{"compound": "VW6Mo", "space_group": "P4/mmm", "method": "r²SCAN", "width of the hyperbolic region [eV]": 0.00, "average interband dielectric loss factor ε″ over the 800–2500 nm band": 28}
{"compound": "Sr2AuZn4Al3", "space_group": "P-4m2", "method": "r²SCAN", "width of the hyperbolic region [eV]": 0.00, "average interband dielectric loss factor ε″ over the 800–2500 nm band": 33}
{"compound": "Tl2F5", "space_group": "C2/c", "method": "r²SCAN", "width of the hyperbolic region [eV]": 0.07, "average interband dielectric loss factor ε″ over the 800–2500 nm band": 0.91}
{"compound": "Y2IrPdGa4", "space_group": "Amm2", "method": "r²SCAN", "width of the hyperbolic region [eV]": 0.00, "average interband dielectric loss factor ε″ over the 800–2500 nm band": 25}